With r²SCAN, we obtain for a dilute O solute on B's site in U2Co21B6 [Fm-3m] (remark: with a chemical potential of -0.57 eV for the replaced atom) a heat of solution from its element of 0.51 eV.
With r²SCAN, we obtain for a dilute Si impurity in Zr₃Al₃C₅ [P6₃/mmc, No. 194] (remark: it replaces Al; with a chemical potential of -0.5 eV for the replaced atom) a heat of solution from its element of -0.02 eV.
Calculations on a dilute Bi solute in L10 MnIr [P4/mmm] with r²SCAN (remark: it replaces Ir; with a chemical potential of -0.66 eV for the replaced atom) yield a heat of solution from its element of 1.55 eV.
Calculations on a dilute Rh impurity in ordered NiGe₀.₇₅Si₀.₂₅ [P2₁/m, No. 11] with r²SCAN (remark: it replaces Ni; with a chemical potential of -0.53 eV for the replaced atom) yield a heat of solution from its element of -1.24 eV.
Calculations on a dilute Ga impurity in TiCoSi [Pnma, No. 62] with r²SCAN (remark: it replaces Si; with a chemical potential of -1.37 eV for the replaced atom) yield a heat of solution from its element of -0.08 eV.
With r²SCAN, we obtain for a dilute Pd solute in ScRh6P4 [P-6] (remark: it replaces Rh; with a chemical potential of -0.95 eV for the replaced atom) a heat of solution from its element of -0.41 eV.
Calculations on a dilute Co impurity in monostrontium ruthenate [I4/mcm, No. 140] with r²SCAN (remark: it replaces Ru; with a chemical potential of -1.12 eV for the replaced atom) yield a heat of solution from its element of -1.93 eV.
Calculations on a dilute Ga impurity in Nb₄Ni₂N [Fd-3m, No. 227] with r²SCAN (remark: it replaces Ni; with a chemical potential of -0.68 eV for the replaced atom) yield a heat of solution from its element of -1.21 eV.